First-principles data

When Mg<sub>2</sub>Rh<sub>2</sub>Al (P4/mmm) is calculated with DFT (r2SCAN), the unit-cell volume (Z = 2) is 153.8 Å³ and the volume per atom is 15.38 Å³.
We ran MACE-MPA-0 (machine-learned potential) on Ag3Cd2PO6 (C2/m) and found that its volume of the conventional unit cell (Z = 2) is 336.5 Å³.
We ran hybrid DFT (HSE06) on In<sub>4</sub>SbAs<sub>3</sub> (Pmn2<sub>1</sub>) and found that its volume of the conventional unit cell is 480.5 Å³ and its number of formula units Z is 2.
When In<sub>2</sub>CF<sub>2</sub> (P-3m1) is calculated with optB88-vdW, the cell volume V (Z = 1) is 68.99 Å³.
We ran DFT (r2SCAN) on Mg<sub>4</sub>TaNbN<sub>6</sub> (C2) and found that its cell volume V is 249.6 Å³ and its number of formula units Z is 2.
When Ti<sub>2</sub>ON (R-3m) is calculated with DFT (PBE), the volume of the unit cell (hexagonal axes) is 118.0 Å³ and the number of atoms in the cell is 12.
We ran PET-MAD-S 1.6 (machine-learned potential) on Ba<sub>2</sub>SrPbTe<sub>4</sub> (P2/m) and found that its cell volume V (8 atoms) is 317.2 Å³.
When La2Si2O7 (P21/m) is calculated with PET-OMat-S (machine-learned potential), the conventional cell volume is 333.1 Å³, the number of atoms in the cell is 22 and the volume per atom is 15.14 Å³.
When RuSe2 (Pa-3) is calculated with PBE+D3(BJ), the cell volume V (Z = 4) is 209.3 Å³.
When Y3Pd2Zn (P-3m1) is calculated with r2SCAN+rVV10, the cell volume is 258.3 Å³ and the number of formula units Z is 2.
When Tl<sub>2</sub>Pd<sub>3</sub>Se<sub>4</sub> (P2<sub>1</sub>/c) is calculated with hybrid DFT (HSE06), the volume of the unit cell (18 atoms) is 417.8 Å³ and the volume per atom is 23.21 Å³.
We ran hybrid DFT (HSE06) on CdAs<sub>2</sub> (Pna2<sub>1</sub>) and found that its cell volume is 330.4 Å³, its number of atoms in the cell is 12 and its volume per atom is 27.53 Å³.
When HgZn<sub>3</sub>Se<sub>4</sub> (Cm) is calculated with SevenNet-0 (machine-learned potential), the unit cell volume is 405.6 Å³, the number of formula units Z is 2 and the volume per atom is 25.35 Å³.
When δ-WC is calculated with DFT (PBE), the unit-cell volume (Z = 1) is 20.99 Å³.
We ran SG4 on BaAuSn (Pmmm) and found that its unit cell volume is 181.7 Å³ and its number of atoms in the cell is 6.
When BaScMg<sub>2</sub>In<sub>2</sub> (P-3m1) is calculated with hybrid DFT (HSE06), the unit cell volume is 174.2 Å³ and the number of atoms in the cell is 6.
We ran DFT-LDA on TiW2Ir (P42/mmc) and found that its unit cell volume is 120.4 Å³ and its number of atoms in the cell is 8.
We ran HSEsol on Ga<sub>2</sub>Al<sub>7</sub>As<sub>9</sub> (P6<sub>3</sub>cm) and found that its cell volume V is 808.9 Å³ and its number of formula units Z is 2.
We ran hybrid DFT (HSE06) on KNS<sub>3</sub> (R3m) and found that its conventional cell volume (hexagonal axes, Z = 3) is 407.9 Å³ and its volume per atom is 27.19 Å³.
When Na3Os2O7 (I4/mmm) is calculated with DFT (r2SCAN), the volume of the conventional unit cell (Z = 2) is 287.3 Å³.
We ran r2SCAN+rVV10 on VWN<sub>3</sub> (R-3) and found that its volume of the conventional unit cell (hexagonal axes, 30 atoms) is 302.4 Å³ and its volume per atom is 10.08 Å³.
When Ag<sub>3</sub>Cu<sub>3</sub>P<sub>2</sub>S<sub>8</sub> (P1) is calculated with DFT (r2SCAN), the volume of the unit cell is 306.2 Å³ and the number of formula units Z is 1.
When VMo<sub>8</sub> (I4/mmm) is calculated with BEEF-vdW, the unit-cell volume is 281.1 Å³ and the number of formula units Z is 2.
When TiAlV<sub>2</sub>C<sub>4</sub> (C2/m) is calculated with DFT (PBEsol), the unit cell volume (16 atoms) is 146.3 Å³.
We ran revPBE on Ag2MoO4 (Fd-3m) and found that its cell volume V (Z = 8) is 879.2 Å³.
When Ag<sub>2</sub>GaS<sub>3</sub> (Cc) is calculated with r2SCAN+D4, the volume of the unit cell is 519.4 Å³ and the number of formula units Z is 4.
When LiPd<sub>2</sub>In (Fm-3m) is calculated with DFT (PBEsol), the conventional cell volume (Z = 4) is 243.5 Å³.
When CdNiF<sub>5</sub> (C2/c) is calculated with r2SCAN+U, the volume of the unit cell is 370.7 Å³ and the number of atoms in the cell is 28.
We ran PET-OMat-S (machine-learned potential) on Cu<sub>3</sub>In<sub>2</sub>ScO<sub>6</sub> (C2/m) and found that its unit cell volume (Z = 2) is 333.1 Å³ and its volume per atom is 13.88 Å³.
We ran DFT (PBEsol) on Na4Al3GaP4H4 (Cm) and found that its cell volume V is 548.1 Å³ and its number of formula units Z is 2.
When K2SeSO8 (P1, No. 1) is calculated with hybrid DFT (HSE06) (remark: doubtful: it relaxed to a cell whose proportions differ from the given one's by over 8%), the unit cell volume is 208.7 Å³, the number of formula units Z is 1 and the volume per atom is 17.39 Å³.
We ran DFT (r2SCAN) on LaLuO<sub>3</sub> (P-6m2) and found that its conventional cell volume is 100.2 Å³ and its number of formula units Z is 1.